DFT results

Task: estimate the PBE result for TaCl4 (Immm).
Answer: volumetric mass density 3.39 g/cm3, energy relative to competing phases 17 meV per atom and cohesive energy of the solid 4.13 eV atom⁻¹
In the lab, TaCl4 (phase not stated) shows a density of 4.35 g/cm³.

Task: estimate the PBEsol result for NiRu (R-3m) (cell parameters taken from NiCu).
Answer: average nearest-neighbor distance 2.471 angstrom and mean bond length between the Ru site and its 12 nearest neighbours 2.477 angstrom